First-principles data

[DFT-r2SCAN] Ti3O5 (space group C2/m): volume of the unit cell (32 atoms) = 347.9 Å³
[DFT-r2SCAN] Sc2WN4 (space group Fd-3m, cubic): volume of the unit cell (56 atoms) = 681.5 Å³
[DFT-r2SCAN] ScZr2NbC4 (space group Cmmm, orthorhombic): volume of the unit cell (16 atoms) = 199.0 Å³
[DFT-r2SCAN] CaMg3Cu2 (space group P6/mmm, hexagonal): volume of the unit cell = 124.7 Å³, number of formula units Z = 1, volume per atom = 20.79 Å³
[DFT-PBE] bcc wolfram: volume of the unit cell = 32.25 Å³, number of atoms in the cell = 2, volume per atom = 16.12 Å³
[DFT-r2SCAN] HfTiFe3Ga (space group R3m, rhombohedral): volume of the unit cell (hexagonal axes) = 255.4 Å³, number of formula units Z = 3, volume per atom = 14.19 Å³
[CHGNet 0.3.0 (machine-learned potential)] InAlN2 (space group P3m1, trigonal): volume of the unit cell = 53.10 Å³, number of formula units Z = 1
[PET-OMat-S (machine-learned potential)] BaSr3Ni2H8 (space group Amm2, orthorhombic): volume of the unit cell = 429.7 Å³, number of atoms in the cell = 28
[DFT-r2SCAN] Li3Rh (space group P63/mmc): volume of the unit cell = 120.4 Å³, number of atoms in the cell = 8, volume per atom = 15.05 Å³
[revPBE] K3SmAs2S8 (space group C2/c, monoclinic): volume of the unit cell (Z = 4) = 1791 Å³
[DFT-r2SCAN] Cu3Co (space group Pmmm): volume of the unit cell = 45.75 Å³, number of formula units Z = 1
[r²SCAN+rVV10] C13H12N2O2 (space group P2_1, monoclinic): volume of the unit cell (58 atoms) = 524.3 Å³
[PET-OMat-S (machine-learned potential)] Ta6C5 (space group C2/m, monoclinic): volume of the unit cell (Z = 2) = 266.8 Å³
[DFT-r2SCAN] FeNiP (space group P-62m): volume of the unit cell (Z = 3) = 101.2 Å³, volume per atom = 11.25 Å³
[DFT-PBEsol] SnWO5 (space group Pm, monoclinic): volume of the unit cell (7 atoms) = 95.52 Å³
[DFT-r2SCAN] chiolite Na5Al3F14: volume of the unit cell (Z = 2) = 505.1 Å³